Q: What does DFT-PBEsol give for MgTi2TaN5 in Cm?
A: The magnetic moment per formula unit is 0.00 μB.

Q: What does r²SCAN+rVV10 give for Si4C12ClF15 in P3?
A: The magnetic moment per formula unit is 0.00 μB.

Task: estimate the DFT (r2SCAN) result for Ga3Ir2V3 in P-62m.
Answer: total magnetic moment per formula unit 0.00 μB

Q: What does DFT-PBEsol give for VAlFe2 in F222 (remark: doubtful; another spin order may be lower)?
A: The magnetic moment is 1.31 μB/formula unit.